First-principles data

According to DFT (PBE), the magnesium cadmium zinc oxide MgCdZnO<sub>3</sub> [Cmc2<sub>1</sub>, orthorhombic] has a volume of the unit cell (Z = 4) of 327.1 Å³.
At the PET-OMat-S+D3(BJ) (machine-learned potential) level, PI<sub>3</sub> [R-3, rhombohedral] shows a unit cell volume (hexagonal axes) of 885.7 Å³ and a number of formula units Z of 6.
According to PET-OMat-S (machine-learned potential), the V-Rh compound VRh [P2/m, monoclinic] has a volume of the unit cell (6 atoms) of 82.08 Å³ and a volume per atom of 13.68 Å³.
At the r2SCAN+rVV10 level, the palladium chloride PdCl<sub>2</sub> [P-1, triclinic] shows a unit cell volume (Z = 6) of 403.6 Å³.
At the r2SCAN meta-GGA level, the Lu-Fe-Co compound LuFeCo [Imma, orthorhombic] shows a unit cell volume of 183.0 Å³, a number of formula units Z of 4 and a volume per atom of 15.25 Å³.
At the SevenNet-0 (machine-learned potential) level, the sodium lanthanum zirconium oxide NaLaZr<sub>2</sub>O<sub>6</sub> [Imm2, orthorhombic] shows a unit cell volume (20 atoms) of 278.7 Å³.
According to r2SCAN meta-GGA, the copper aluminum selenide CuAlSe<sub>2</sub> [P6<sub>3</sub>/mmc, hexagonal] has a conventional cell volume (Z = 2) of 175.5 Å³ and a volume per atom of 21.94 Å³.
At the PBEsol+U level, AgZnVS2O2 [C2] shows a unit cell volume (14 atoms) of 256.3 Å³.
At the DFT (PBEsol) level, the strontium silver selenide SrAg<sub>2</sub>Se<sub>2</sub> [P-3m1, trigonal] shows a cell volume V (5 atoms) of 118.5 Å³.
According to PET-OMat-S (machine-learned potential), the Ni-Cu compound Ni<sub>3</sub>Cu<sub>4</sub> [C2/m, monoclinic] has a cell volume V (14 atoms) of 157.7 Å³ and a volume per atom of 11.26 Å³.
According to r2SCAN+rVV10, the strontium bismuth telluride Sr<sub>9</sub>Bi<sub>2</sub>Te<sub>6</sub> [P-3m1, trigonal] has a volume of the unit cell (17 atoms) of 653.8 Å³.
At the AM05 level, the V-Au-Cu compound V<sub>2</sub>AuCu [P4mm, tetragonal] shows a unit cell volume of 54.49 Å³, a number of atoms in the cell of 4 and a volume per atom of 13.62 Å³.
According to r2SCAN meta-GGA, Ti5Os4 [P-3m1] has a conventional cell volume (18 atoms) of 266.9 Å³.
According to DFT-LDA, K2TaBiO6 [Fm-3m] has a unit cell volume (Z = 4) of 534.0 Å³.
According to r2SCAN meta-GGA, the Eu-Zn compound EuZn<sub>5</sub> [P6/mmm, hexagonal] has a unit cell volume of 104.9 Å³ and a number of atoms in the cell of 6.
At the PET-OMAD-S (machine-learned potential) level, the Ru-Pt-Cd compound RuPt<sub>2</sub>Cd [P4/mmm, tetragonal] shows a unit cell volume of 61.57 Å³, a number of atoms in the cell of 4 and a volume per atom of 15.39 Å³.
At the HSE06+D3 level, SiSbSe<sub>3</sub> [R-3, rhombohedral] shows a conventional cell volume (hexagonal axes) of 801.9 Å³ and a number of formula units Z of 6.
According to SevenNet-l3i5 (machine-learned potential), the sodium zirconium oxide NaZr<sub>3</sub>O<sub>6</sub> [Cm, monoclinic] has a unit cell volume (20 atoms) of 268.7 Å³ and a volume per atom of 13.43 Å³.
At the r2SCAN meta-GGA level, MgB<sub>2</sub>C<sub>2</sub> [I4/mcm, tetragonal] shows a conventional cell volume (Z = 4) of 182.4 Å³.
According to PET-OMat-S (machine-learned potential), YLiSi [P-62m] has a unit cell volume of 181.0 Å³ and a number of formula units Z of 3.
According to MACE-MPA-0 (machine-learned potential), Ti3O [Cmmm] has a conventional cell volume of 107.2 Å³ and a number of formula units Z of 2.
According to HSE03, rock-salt ZnSe has a volume of the unit cell (8 atoms) of 152.1 Å³.
According to r2SCAN meta-GGA, LiAlO2 [C2/m] has a unit-cell volume (40 atoms) of 312.8 Å³.
According to r2SCAN meta-GGA, the iridium platinum silicide IrPt<sub>7</sub>Si<sub>2</sub> [Pmm2, orthorhombic] has a cell volume of 153.6 Å³ and a number of formula units Z of 1.